Calculated properties

Compound & Space group & Method & Result \\
\hline
triclinic C$_{26}$H$_{20}$B$_{2}$Cl$_{2}$N$_{4}$O$_{4}$ & P$\bar{1}$, triclinic & r2SCAN+rVV10 & average QTAIM charge of C 0.12 e; average QTAIM charge of H 0.19 e; average QTAIM charge of B 2.31 e; average QTAIM charge of O -1.45 e; average QTAIM charge of N -1.28 e; average QTAIM charge of Cl -0.28 e \\
monoclinic Zn$_{3}$AuZr & P2$_{1}$/m, monoclinic & r²SCAN & average QTAIM charge of Zr 1.48 e; average QTAIM charge of Au -0.92 e; average QTAIM charge of Zn -0.19 e \\
tetragonal MoCs$_{2}$I$_{5}$Br & I4mm, tetragonal & r2SCAN+U+rVV10 & average QTAIM charge of Cs 0.83 e; average QTAIM charge of Mo 1.30 e; average QTAIM charge of I -0.46 e; average QTAIM charge of Br -0.67 e \\
tetragonal InZnNb$_{2}$ & P4/mmm, tetragonal & r²SCAN & average QTAIM charge of Nb 0.47 e; average QTAIM charge of Zn -0.47 e; average QTAIM charge of In -0.47 e \\
orthorhombic Au$_{2}$Sr$_{6}$S & Pnnm, orthorhombic & r²SCAN & average QTAIM charge of Sr 1.08 e; average QTAIM charge of Au -2.42 e; average QTAIM charge of S -1.67 e \\
monoclinic Cr$_{5}$Ba$_{5}$O$_{14}$ & C2/m, monoclinic & r2SCAN+U & average QTAIM charge of Ba 1.61 e; average QTAIM charge of Cr 1.91 e; average QTAIM charge of O -1.25 e \\
C7H7Br & P21 & r2SCAN+rVV10 & average QTAIM charge of C -0.03 e; average QTAIM charge of H 0.06 e; average QTAIM charge of Br -0.20 e \\
orthorhombic CuCo$_{3}$Zr$_{4}$ & Pmm2, orthorhombic & r²SCAN & average QTAIM charge of Zr 1.36 e; average QTAIM charge of Co -1.40 e; average QTAIM charge of Cu -1.23 e \\
YZn3Al & I4mm & r²SCAN & average QTAIM charge of Y 1.65 e; average QTAIM charge of Zn -0.76 e; average QTAIM charge of Al 0.61 e \\
Ag2SnTe2Se & Cmc21 & r2SCAN+rVV10 & average QTAIM charge of Ag 0.19 e; average QTAIM charge of Sn 0.98 e; average QTAIM charge of Te -0.35 e; average QTAIM charge of Se -0.67 e \\
tetragonal SnZnMg$_{5}$ & P4/mmm, tetragonal & r²SCAN & average QTAIM charge of Mg 1.39 e; average QTAIM charge of Zn -3.76 e; average QTAIM charge of Sn -3.17 e \\
monoclinic AuKBr$_{4}$ & P2$_{1}$/c, monoclinic & r2SCAN+rVV10 & average QTAIM charge of K 0.86 e; average QTAIM charge of Au 0.53 e; average QTAIM charge of Br -0.35 e \\
La3Rh3Ga2 & Cmcm & r²SCAN & average QTAIM charge of La 1.29 e; average QTAIM charge of Rh -1.31 e; average QTAIM charge of Ga 0.02 e \\
monoclinic Ga$_{3}$V$_{2}$Ta$_{4}$C$_{3}$ & C2/c, monoclinic & r²SCAN & average QTAIM charge of Ta 1.38 e; average QTAIM charge of V 1.20 e; average QTAIM charge of Ga -0.69 e; average QTAIM charge of C -1.95 e \\
orthorhombic SnCa$_{2}$O$_{4}$ & Cmce, orthorhombic & r²SCAN & average QTAIM charge of Ca 1.59 e; average QTAIM charge of Sn 2.55 e; average QTAIM charge of O -1.43 e \\
CrWO4 & P21/c & r2SCAN+U & average QTAIM charge of Cr 1.92 e; average QTAIM charge of W 2.91 e; average QTAIM charge of O -1.21 e \\
SrCaFeSnO6 & F-43m & r2SCAN+U & average QTAIM charge of Sr 1.64 e; average QTAIM charge of Ca 1.66 e; average QTAIM charge of Fe 2.02 e; average QTAIM charge of Sn 2.58 e; average QTAIM charge of O -1.32 e \\
Li2VO2(PO4) & Pna21 & r²SCAN & average QTAIM charge of Li 0.91 e; average QTAIM charge of V 2.28 e; average QTAIM charge of P 3.86 e; average QTAIM charge of O -1.33 e \\
tetragonal TiZr$_{2}$ScO & P4/mmm, tetragonal & r²SCAN & average QTAIM charge of Sc 1.24 e; average QTAIM charge of Zr 0.32 e; average QTAIM charge of Ti -0.33 e; average QTAIM charge of O -1.56 e \\
C18H28Cl4N4O10S2Zn & P-1 & r2SCAN+rVV10 & average QTAIM charge of Cl -0.17 e \\
MgRbScSe3 & P21/m, no. 11 & r2SCAN+rVV10 & average QTAIM charge of Rb 0.82 e; average QTAIM charge of Mg 1.63 e; average QTAIM charge of Sc 1.81 e; average QTAIM charge of Se -1.42 e \\
orthorhombic Ga$_{8}$Ir$_{3}$Sr$_{3}$ & Immm, orthorhombic & r²SCAN & average QTAIM charge of Sr 1.33 e; average QTAIM charge of Ir -1.13 e; average QTAIM charge of Ga -0.08 e \\
hexagonal Au$_{6}$Sr$_{2}$Ge$_{3}$ & P$\bar{6}$2m, hexagonal & r²SCAN & average QTAIM charge of Sr 1.46 e; average QTAIM charge of Au -0.58 e; average QTAIM charge of Ge 0.18 e \\
NaAc2InS5 & Cmc21 & r²SCAN & average QTAIM charge of Na 0.85 e; average QTAIM charge of In 1.33 e; average QTAIM charge of Ac 2.10 e; average QTAIM charge of S -1.27 e \\
hexagonal Au$_{5}$Cu & P$\bar{6}$2m, hexagonal & r²SCAN & average QTAIM charge of Cu 0.43 e; average QTAIM charge of Au -0.09 e \\
monoclinic ZrY$_{2}$CaAs$_{4}$ & P2/m, monoclinic & r²SCAN & average QTAIM charge of Ca 1.39 e; average QTAIM charge of Y 1.81 e; average QTAIM charge of Zr 1.84 e; average QTAIM charge of As -1.71 e \\
PtF3 & R-3 & r²SCAN & average QTAIM charge of Pt 1.70 e; average QTAIM charge of F -0.57 e \\
monoclinic Ni$_{2}$AsP & P2$_{1}$/c, monoclinic & r²SCAN & average QTAIM charge of Ni 0.18 e; average QTAIM charge of As -0.11 e; average QTAIM charge of P -0.25 e \\
monoclinic V$_{2}$FrCl$_{8}$ & C2/m, monoclinic & r2SCAN+U+rVV10 & average QTAIM charge of Fr 0.92 e; average QTAIM charge of V 1.80 e; average QTAIM charge of Cl -0.57 e \\
Na2MgPo2 & Ibam & r2SCAN+rVV10 & average QTAIM charge of Na 0.84 e; average QTAIM charge of Mg 1.56 e; average QTAIM charge of Po -1.62 e \\
Na4NiPd3O8 & C2/m & r2SCAN+U & average QTAIM charge of Na 0.87 e; average QTAIM charge of Ni 1.27 e; average QTAIM charge of Pd 1.25 e; average QTAIM charge of O -1.06 e \\
monoclinic C$_{9}$H$_{7}$Br$_{2}$NO$_{2}$ & Cc, monoclinic & r2SCAN+rVV10 & average QTAIM charge of C 0.30 e; average QTAIM charge of H 0.16 e; average QTAIM charge of O -1.19 e; average QTAIM charge of N -1.33 e; average QTAIM charge of Br -0.05 e \\